| formula | symmetry | case | functional | result |
|---|---|---|---|---|
| PtRb₂As | Cmcm, orthorhombic | - | r2SCAN+rVV10 | net spin moment (with spin-orbit coupling) 0.46 μB per formula unit |
| WNa₆N₄ | P6₃mc, hexagonal | (101̄0) face | r²SCAN | surface ionization energy 2.2 eV |
| SmCoSe₂O₆Cl | P1̄, triclinic | - | r2SCAN+U | effective density of valence states at 300 K 8.6e+20 per cm³; distance to the next valence band of its spin 0.01 eV; distance to the valence top of the other spin 0.07 eV |
| WHf₂N₃ | Immm, orthorhombic | - | PET-MAD-S 1.6 (machine-learned potential) | volume 11 Å³ per atom |
| TiNaI₄ | P2/m, monoclinic | - | r2SCAN+U+rVV10 | energy above hull 20 meV/atom; density 4.48 g/cm³; formation energy with spin-orbit coupling -1.079 eV/atom |
| Hf5Co4Ru | P4/mmm | - | r²SCAN | states at the Fermi level 0.38 per eV per atom |
| SnPtSm | Pnma, orthorhombic | - | r²SCAN | formation energy -1.2 eV per atom |
| Ni₈SiP₂ | Immm, orthorhombic | - | r²SCAN | permittivity at 633 nm (ε1) -7.8; permittivity at 633 nm (ε2) 18 |
| La6PtO12 | R-3 | - | r²SCAN | electrons per atom (filled shells, O 2p) 4.7; band centre from the valence band top (filled shells, O 2p) -1.75 eV |
| NiSiP₂ | P3m1, trigonal | (112̄0) face, 8.6 Å slab | r²SCAN | density of states within about 0.2 eV of the Fermi level 0.365 states/eV per atom |
| Cu2Au4Zn5 | P2/m | - | r²SCAN | states at the Fermi level 0.27 per eV per atom |
| KTl2OsBr8 | P2/m | - | r2SCAN+rVV10 | sizes of spin moments (with spin-orbit coupling, Os) 1.14 μB |